Calculations on BaMnSe3 (P63/mmc) with r2SCAN+rVV10 yield a mean atoms-in-molecules (AIM) charge on Ba of 1.51 e, a mean atoms-in-molecules (AIM) charge on Mn of 1.16 e and a mean atoms-in-molecules (AIM) charge on Se of -0.89 e.
With r²SCAN, we obtain for IrPt4Zn5 (P4/mmm) a mean atoms-in-molecules (AIM) charge on Ir of -0.65 e, a mean atoms-in-molecules (AIM) charge on Pt of -0.66 e and a mean atoms-in-molecules (AIM) charge on Zn of 0.66 e.
With r2SCAN+U, we obtain for TlMnPuCl6 (P-31c, trigonal) a mean atoms-in-molecules (AIM) charge on Tl of 0.81 e, a mean atoms-in-molecules (AIM) charge on Mn of 1.47 e, a mean atoms-in-molecules (AIM) charge on Pu of 2.07 e and a mean atoms-in-molecules (AIM) charge on Cl of -0.72 e.
Calculations on Rb2CuVTe4 (Fddd, orthorhombic) with r2SCAN+rVV10 yield a mean atoms-in-molecules (AIM) charge on Rb of 0.80 e, a mean atoms-in-molecules (AIM) charge on Cu of 0.19 e, a mean atoms-in-molecules (AIM) charge on V of 1.16 e and a mean atoms-in-molecules (AIM) charge on Te of -0.74 e.
Calculations on C5H6OS (P2_1/c, monoclinic) with r2SCAN+rVV10 yield a mean atoms-in-molecules (AIM) charge on C of 0.10 e, a mean atoms-in-molecules (AIM) charge on H of 0.07 e, a mean atoms-in-molecules (AIM) charge on O of -1.16 e and a mean atoms-in-molecules (AIM) charge on S of 0.24 e.
With r²SCAN, we obtain for Ca2Pd5Zn2Sb (P4/mbm, tetragonal) a mean atoms-in-molecules (AIM) charge on Ca of 1.40 e, a mean atoms-in-molecules (AIM) charge on Pd of -0.63 e, a mean atoms-in-molecules (AIM) charge on Zn of 0.17 e and a mean atoms-in-molecules (AIM) charge on Sb of 0.04 e.
With r²SCAN, we obtain for SrCu2 (I4_1/amd, tetragonal) a mean atoms-in-molecules (AIM) charge on Sr of 1.34 e and a mean atoms-in-molecules (AIM) charge on Cu of -0.67 e.
With r²SCAN, we obtain for Y7AsS5 (Cmcm, orthorhombic) a mean atoms-in-molecules (AIM) charge on Y of 1.56 e, a mean atoms-in-molecules (AIM) charge on As of -2.21 e and a mean atoms-in-molecules (AIM) charge on S of -1.74 e.
Calculations on K4LiCu3F12 (Im-3m, cubic) with r²SCAN yield a mean atoms-in-molecules (AIM) charge on K of 0.90 e, a mean atoms-in-molecules (AIM) charge on Li of 0.93 e, a mean atoms-in-molecules (AIM) charge on Cu of 1.53 e and a mean atoms-in-molecules (AIM) charge on F of -0.76 e.
Calculations on Sr2Bi2O7 (Imma, orthorhombic) with r²SCAN yield a mean atoms-in-molecules (AIM) charge on Sr of 1.65 e, a mean atoms-in-molecules (AIM) charge on Bi of 2.62 e and a mean atoms-in-molecules (AIM) charge on O of -1.22 e.
Calculations on KBa2ReO6 (P2_1/c, monoclinic) with r²SCAN yield a mean atoms-in-molecules (AIM) charge on K of 0.83 e, a mean atoms-in-molecules (AIM) charge on Ba of 1.63 e, a mean atoms-in-molecules (AIM) charge on Re of 3.11 e and a mean atoms-in-molecules (AIM) charge on O of -1.20 e.
With r2SCAN+rVV10, we obtain for Ra4US6 (R-3c, rhombohedral) a mean atoms-in-molecules (AIM) charge on Ra of 1.51 e, a mean atoms-in-molecules (AIM) charge on U of 2.06 e and a mean atoms-in-molecules (AIM) charge on S of -1.35 e.
Calculations on Ba2Cu3InGe4 (P-4m2, tetragonal) with r²SCAN yield a mean atoms-in-molecules (AIM) charge on Ba of 1.23 e, a mean atoms-in-molecules (AIM) charge on Cu of -0.18 e, a mean atoms-in-molecules (AIM) charge on In of 0.26 e and a mean atoms-in-molecules (AIM) charge on Ge of -0.54 e.
Calculations on Y6Ge2PTe3 (C2/m) with r2SCAN+rVV10 yield a mean atoms-in-molecules (AIM) charge on Y of 1.75 e, a mean atoms-in-molecules (AIM) charge on Ge of -2.12 e, a mean atoms-in-molecules (AIM) charge on P of -2.00 e and a mean atoms-in-molecules (AIM) charge on Te of -1.41 e.
Calculations on C26H6F4N4S4 (P-1, triclinic) with r2SCAN+rVV10 yield a mean atoms-in-molecules (AIM) charge on C of 0.21 e, a mean atoms-in-molecules (AIM) charge on H of 0.13 e, a mean atoms-in-molecules (AIM) charge on N of -1.22 e, a mean atoms-in-molecules (AIM) charge on S of 0.32 e and a mean atoms-in-molecules (AIM) charge on F of -0.67 e.
With r²SCAN, we obtain for tetragonal double perovskite Sr2CdWO6 (I4/m) a mean atoms-in-molecules (AIM) charge on Sr of 1.65 e, a mean atoms-in-molecules (AIM) charge on Cd of 1.34 e, a mean atoms-in-molecules (AIM) charge on W of 3.13 e and a mean atoms-in-molecules (AIM) charge on O of -1.30 e.
With r²SCAN, we obtain for CaRhAlSi2 (I-4m2, tetragonal) a mean atoms-in-molecules (AIM) charge on Ca of 1.36 e, a mean atoms-in-molecules (AIM) charge on Rh of -1.20 e, a mean atoms-in-molecules (AIM) charge on Al of 1.97 e and a mean atoms-in-molecules (AIM) charge on Si of -1.06 e.
With r²SCAN, we obtain for HfTi4Al (Cmmm) a mean atoms-in-molecules (AIM) charge on Ti of 0.36 e and a mean atoms-in-molecules (AIM) charge on Al of -1.18 e.
With r²SCAN, we obtain for Sc3Au11 (Immm) a mean atoms-in-molecules (AIM) charge on Sc of 1.74 e and a mean atoms-in-molecules (AIM) charge on Au of -0.47 e.
With r2SCAN+rVV10, we obtain for Y4RhBr5 (C2/m) a mean atoms-in-molecules (AIM) charge on Y of 1.71 e, a mean atoms-in-molecules (AIM) charge on Rh of -2.86 e and a mean atoms-in-molecules (AIM) charge on Br of -0.80 e.
Calculations on Ca2Ga2Al (C2/m, monoclinic) with r²SCAN yield a mean atoms-in-molecules (AIM) charge on Ca of 1.33 e, a mean atoms-in-molecules (AIM) charge on Ga of -1.58 e and a mean atoms-in-molecules (AIM) charge on Al of 0.50 e.
With r2SCAN+rVV10, we obtain for C14H11N3O2S (P-1, triclinic) a mean atoms-in-molecules (AIM) charge on C of 0.20 e, a mean atoms-in-molecules (AIM) charge on H of 0.08 e, a mean atoms-in-molecules (AIM) charge on O of -1.16 e, a mean atoms-in-molecules (AIM) charge on N of -0.51 e and a mean atoms-in-molecules (AIM) charge on S of 0.18 e.
With r²SCAN, we obtain for KAcO2 (R-3m, rhombohedral) a mean atoms-in-molecules (AIM) charge on K of 0.81 e, a mean atoms-in-molecules (AIM) charge on Ac of 2.16 e and a mean atoms-in-molecules (AIM) charge on O of -1.49 e.
Calculations on In8GaSn5 (I-4) with r²SCAN yield a mean atoms-in-molecules (AIM) charge on In of 0.12 e, a mean atoms-in-molecules (AIM) charge on Ga of -0.18 e and a mean atoms-in-molecules (AIM) charge on Sn of -0.16 e.